Simulation summary

We ran r2SCAN shifted to the HSE06 gap + SOC on TlRbBr2 in P4/mmm and found that its theoretical E_onset − Eg is 0.80 eV, its direct absorption edge (α = 10 μm⁻¹) is 3.74 eV, its direct optical absorption coefficient α at λ = 589 nm is 0.00 per μm and its ideal solar conversion efficiency of a 0.5 micron thick PV cell without phonon-assisted absorption is 2.5 %.
When UY3Na4S8 in R-3m is calculated with r2SCAN shifted to the HSE06 gap, the theoretical E_onset − Eg is 0.03 eV, the direct absorption edge (α = 10 μm⁻¹) is 4.30 eV, the direct optical absorption coefficient α at λ = 589 nm is 4.4 per μm and the ideal solar conversion efficiency of a 0.5 micron thick PV cell without phonon-assisted absorption is 29.7 %.
We ran r2SCAN+rVV10 shifted to the HSE06 gap on UAg3Ca2Se6 in C2/m and found that its theoretical E_onset − Eg is 0.11 eV, its direct absorption edge (α = 10 μm⁻¹) is 1.86 eV, its direct optical absorption coefficient α at λ = 589 nm is 13 per μm and its ideal solar conversion efficiency of a 0.5 micron thick PV cell without phonon-assisted absorption is 27.6 %.
We ran r2SCAN+rVV10 shifted to the HSE06 gap on Cs3Pm2TmTe6 in C2/m (remark: 4f levels left out) and found that its theoretical E_onset − Eg is 0.82 eV, its direct absorption edge (α = 10 μm⁻¹) is 2.79 eV, its direct optical absorption coefficient α at λ = 589 nm is 0.00 per μm and its ideal solar conversion efficiency of a 0.5 micron thick PV cell without phonon-assisted absorption is 6.0 %.
We ran r2SCAN+rVV10 shifted to the HSE06 gap on CuYBaTeSe2 in Cmcm and found that its theoretical E_onset − Eg is 0.84 eV, its direct absorption edge (α = 10 μm⁻¹) is 3.33 eV, its direct optical absorption coefficient α at λ = 589 nm is 0.38 per μm and its ideal solar conversion efficiency of a 0.5 micron thick PV cell without phonon-assisted absorption is 12.1 %.
We ran r2SCAN shifted to the HSE06 gap on AuKH3 in I4/mmm and found that its theoretical E_onset − Eg is 0.03 eV, its direct absorption edge (α = 10 μm⁻¹) is 2.56 eV, its direct optical absorption coefficient α at λ = 589 nm is 0.00 per μm and its ideal solar conversion efficiency of a 0.5 micron thick PV cell without phonon-assisted absorption is 12.4 %.
When AgLa3SiTe7 in P63 is calculated with r2SCAN+rVV10 shifted to the HSE06 gap, the theoretical E_onset − Eg is 0.36 eV, the direct absorption edge (α = 10 μm⁻¹) is 2.39 eV, the direct optical absorption coefficient α at λ = 589 nm is 2.2 per μm and the ideal solar conversion efficiency of a 0.5 micron thick PV cell without phonon-assisted absorption is 18.9 %.
When V4O7F5 in P1 is calculated with r2SCAN+U shifted to the HSE06 gap, the theoretical E_onset − Eg is 0.04 eV, the direct absorption edge (α = 10 μm⁻¹) is 3.22 eV, the direct optical absorption coefficient α at λ = 589 nm is 0.00 per μm and the ideal solar conversion efficiency of a 0.5 micron thick PV cell without phonon-assisted absorption is 10.2 %.
When strontium tantalum oxynitride in Ama2 is calculated with r2SCAN shifted to the HSE06 gap, the theoretical E_onset − Eg is 0.18 eV, the direct absorption edge (α = 10 μm⁻¹) is 3.13 eV, the direct optical absorption coefficient α at λ = 589 nm is 0.00 per μm and the ideal solar conversion efficiency of a 0.5 micron thick PV cell without phonon-assisted absorption is 15.3 %.
When Cr2Ag2AsS6 in C2/m is calculated with r2SCAN shifted to the HSE06 gap, the theoretical E_onset − Eg is 0.29 eV, the direct absorption edge (α = 10 μm⁻¹) is 2.24 eV, the direct optical absorption coefficient α at λ = 589 nm is 6.1 per μm and the ideal solar conversion efficiency of a 0.5 micron thick PV cell without phonon-assisted absorption is 18.4 %.
When MgCu2O4 in Cmcm is calculated with r2SCAN shifted to the HSE06 gap, the theoretical E_onset − Eg is 0.23 eV, the direct absorption edge (α = 10 μm⁻¹) is 2.09 eV, the direct optical absorption coefficient α at λ = 589 nm is 13 per μm and the ideal solar conversion efficiency of a 0.5 micron thick PV cell without phonon-assisted absorption is 20.2 %.
We ran r2SCAN+U shifted to the HSE06 gap on Li5Fe2(CO3)2(PO4)2 in P1 and found that its theoretical E_onset − Eg is 2.14 eV, its direct absorption edge (α = 10 μm⁻¹) is 4.22 eV, its direct optical absorption coefficient α at λ = 589 nm is 0.096 per μm and its ideal solar conversion efficiency of a 0.5 micron thick PV cell without phonon-assisted absorption is 3.4 %.
When RhSbSe4 in C2/m is calculated with r2SCAN+rVV10 shifted to the HSE06 gap, the theoretical E_onset − Eg is 0.39 eV, the direct absorption edge (α = 10 μm⁻¹) is 1.51 eV, the direct optical absorption coefficient α at λ = 589 nm is 21 per μm and the ideal solar conversion efficiency of a 0.5 micron thick PV cell without phonon-assisted absorption is 15.2 %.
When Na3Sr2UTe6 in C2/m is calculated with r2SCAN+rVV10 shifted to the HSE06 gap, the theoretical E_onset − Eg is 0.09 eV, the direct absorption edge (α = 10 μm⁻¹) is 1.62 eV, the direct optical absorption coefficient α at λ = 589 nm is 14 per μm and the ideal solar conversion efficiency of a 0.5 micron thick PV cell without phonon-assisted absorption is 29.9 %.
When InLaGeSe4 in P21 is calculated with r2SCAN+rVV10 shifted to the HSE06 gap, the theoretical E_onset − Eg is 0.38 eV, the direct absorption edge (α = 10 μm⁻¹) is 2.38 eV, the direct optical absorption coefficient α at λ = 589 nm is 2.0 per μm and the ideal solar conversion efficiency of a 0.5 micron thick PV cell without phonon-assisted absorption is 20.1 %.
When wurtzite cadmium telluride in P63mc is calculated with r2SCAN shifted to the HSE06 gap + SOC, the theoretical E_onset − Eg is 0.12 eV, the direct absorption edge (α = 10 μm⁻¹) is 2.90 eV, the direct optical absorption coefficient α at λ = 589 nm is 3.8 per μm and the ideal solar conversion efficiency of a 0.5 micron thick PV cell without phonon-assisted absorption is 29.6 %.
We ran r2SCAN shifted to the HSE06 gap on TlTcS2O8 in R-3 and found that its theoretical E_onset − Eg is 0.08 eV, its direct absorption edge (α = 10 μm⁻¹) is 4.61 eV, its direct optical absorption coefficient α at λ = 589 nm is 0.00 per μm and its ideal solar conversion efficiency of a 0.5 micron thick PV cell without phonon-assisted absorption is 8.1 %.
When Y3CeCs4Se8 in R-3m is calculated with r2SCAN+rVV10 shifted to the HSE06 gap, the theoretical E_onset − Eg is 2.00 eV, the direct absorption edge (α = 10 μm⁻¹) is 4.83 eV, the direct optical absorption coefficient α at λ = 589 nm is 0.00 per μm and the ideal solar conversion efficiency of a 0.5 micron thick PV cell without phonon-assisted absorption is 2.0 %.
We ran r2SCAN+rVV10 shifted to the HSE06 gap on YAuSnSe3 in Pnma and found that its theoretical E_onset − Eg is 1.07 eV, its direct absorption edge (α = 10 μm⁻¹) is 1.82 eV, its direct optical absorption coefficient α at λ = 589 nm is 18 per μm and its ideal solar conversion efficiency of a 0.5 micron thick PV cell without phonon-assisted absorption is 6.0 %.
When C13H11ClN2O2 in P-1 is calculated with r2SCAN+rVV10 shifted to the HSE06 gap, the theoretical E_onset − Eg is 0.03 eV, the direct absorption edge (α = 10 μm⁻¹) is 3.03 eV, the direct optical absorption coefficient α at λ = 589 nm is 0.00 per μm and the ideal solar conversion efficiency of a 0.5 micron thick PV cell without phonon-assisted absorption is 11.5 %.
When NpY2Na3S6 in C2/m is calculated with r2SCAN shifted to the HSE06 gap, the theoretical E_onset − Eg is 0.09 eV, the direct absorption edge (α = 10 μm⁻¹) is 2.68 eV, the direct optical absorption coefficient α at λ = 589 nm is 0.00 per μm and the ideal solar conversion efficiency of a 0.5 micron thick PV cell without phonon-assisted absorption is 17.2 %.
We ran r2SCAN+rVV10 shifted to the HSE06 gap on NpRa2S4 in Pbam and found that its theoretical E_onset − Eg is 0.12 eV, its direct absorption edge (α = 10 μm⁻¹) is 3.12 eV, its direct optical absorption coefficient α at λ = 589 nm is 0.00 per μm and its ideal solar conversion efficiency of a 0.5 micron thick PV cell without phonon-assisted absorption is 10.7 %.
When Pb2Tl2Se3 in C2/m is calculated with r2SCAN shifted to the HSE06 gap + SOC, the theoretical E_onset − Eg is 0.58 eV, the direct absorption edge (α = 10 μm⁻¹) is 1.50 eV, the direct optical absorption coefficient α at λ = 589 nm is 45 per μm and the ideal solar conversion efficiency of a 0.5 micron thick PV cell without phonon-assisted absorption is 9.5 %.
We ran r2SCAN shifted to the HSE06 gap + SOC on PbAg2SiS4 in I222 and found that its theoretical E_onset − Eg is 0.22 eV, its direct absorption edge (α = 10 μm⁻¹) is 2.58 eV, its direct optical absorption coefficient α at λ = 589 nm is 3.9 per μm and its ideal solar conversion efficiency of a 0.5 micron thick PV cell without phonon-assisted absorption is 13.8 %.